Calculated properties

Task: estimate the DFT (r2SCAN) result for SrLa<sub>2</sub>YIr (#123).
Answer: energy above the convex hull 85 meV/atom, crystal binding energy relative to isolated atoms 4.54 eV/atom, density of states at the Fermi level 0.98 per eV per atom, unrenormalized Sommerfeld coefficient γ<sub>0</sub> 11.60 mJ/(mol K²), ρ<sub>calc</sub> 5.79 g cm⁻³ and DFT+SOC formation energy -0.352 eV/atom

Q: What does DFT (r2SCAN) give for LaFe<sub>6</sub>Ga<sub>6</sub> (#71)?
A: The energy above the convex hull is 77 meV/atom, the crystal binding energy relative to isolated atoms is 3.98 eV/atom, the density of states at the Fermi level is 0.61 per eV per atom, the unrenormalized Sommerfeld coefficient γ<sub>0</sub> is 18.7 mJ/(mol K²) and the ρ<sub>calc</sub> is 7.68 g cm⁻³.

Task: estimate the DFT (r2SCAN) result for SrPdCuSb2 (P4/nmm).
Answer: energy above the convex hull 10 meV/atom, crystal binding energy relative to isolated atoms 3.65 eV/atom, density of states at the Fermi level 0.34 per eV per atom, unrenormalized Sommerfeld coefficient γ<sub>0</sub> 4.05 mJ/(mol K²), ρ<sub>calc</sub> 7.23 g cm⁻³ and DFT+SOC formation energy -0.666 eV/atom

Task: estimate the DFT (r2SCAN) result for Zr<sub>2</sub>Ti<sub>3</sub>In<sub>3</sub> (#71).
Answer: energy above the convex hull 52 meV/atom, crystal binding energy relative to isolated atoms 4.34 eV/atom, density of states at the Fermi level 0.58 per eV per atom, unrenormalized Sommerfeld coefficient γ<sub>0</sub> 10.88 mJ/(mol K²) and ρ<sub>calc</sub> 6.83 g cm⁻³